{"formula": "Sc2InSe", "sg": "R-3m", "xc": "PBEsol", "θD^el [K]": 317.9}
{"formula": "Pt3S2SeOTe2", "sg": "Cm", "xc": "r2SCAN", "remark": "doubtful: it relaxed to a cell whose proportions differ from the given one's by over 8%", "θD^el [K]": 186.5}
{"formula": "Na2MnBr2Cl2", "sg": "Pmm2", "xc": "HSE06", "θD^el [K]": 206.8}
{"formula": "HfZrTeSe", "sg": "Pm", "case": "1 + 1 superlattice", "xc": "MACE-MPA-0 (machine-learned potential)", "θD^el [K]": 253.4}
{"formula": "AuScO2", "sg": "R-3m", "case": "on the lattice of AgScO2", "xc": "PBEsol", "θD^el [K]": 330.5}
{"formula": "GaIn3P3Sb", "sg": "Cm", "xc": "PBEsol", "θD^el [K]": 265.3}
{"formula": "Ru2Sn3Pb", "sg": "Fmm2", "xc": "HSE06", "θD^el [K]": 304.9}
{"formula": "YNiIn", "sg": "P63/mmc", "xc": "PET-OMat-S (machine-learned potential)", "θD^el [K]": 221.3}
{"formula": "InAlSe2", "sg": "I4/mcm", "xc": "PBEsol", "θD^el [K]": 246.0}
{"formula": "Ba2OPo", "sg": "P4/nmm", "xc": "LDA", "θD^el [K]": 174.7}
{"formula": "NaSr2SbO", "sg": "P4/mmm", "xc": "PBEsol", "θD^el [K]": 326.5}
{"formula": "MgPtP", "sg": "P-6m2", "xc": "PBEsol", "θD^el [K]": 243.0}